Formula	Symmetry	Functional	Result
Ba2ZrPtO6	Fm-3m	DFT-PBEsol	softest optical mode frequency at q = 0 (negative if unstable) 114.1 cm⁻¹; average electronic part of the relative permittivity 6.033; average linear thermal expansion coefficient at 300 K 6.988 ×10⁻⁶ K⁻¹; overall Grueneisen parameter (T = 300 K) 1.505; constant-pressure heat capacity at 300 K 203.6 J/(mol K); entropy at 298.15 K 232.1 J/(mol K)
La4Sb3N2	C2/m	r2SCAN+rVV10	energy above the convex hull 88 meV atom⁻¹; cohesive energy of the solid 5.22 eV/atom; total density of states (TDOS) at EF 0.53 per eV per atom; γ_bare 11.34 mJ/(mol K²); theoretical density 5.95 g/cc; ΔHf (incl. SOC) -1.347 eV/atom
Ta3C	Pmmn	DFT-r2SCAN	energy above the convex hull 104 meV atom⁻¹; cohesive energy of the solid 8.29 eV/atom; total density of states (TDOS) at EF 0.36 per eV per atom; γ_bare 3.44 mJ/(mol K²); theoretical density 15.27 g/cc; ΔHf (incl. SOC) -0.431 eV/atom
EuRu(PO4)2	C2/m	DFT-r2SCAN	energy above the convex hull 12 meV atom⁻¹; cohesive energy of the solid 5.53 eV/atom; total density of states (TDOS) at EF 0.67 per eV per atom; γ_bare 19.0 mJ/(mol K²); theoretical density 4.93 g/cc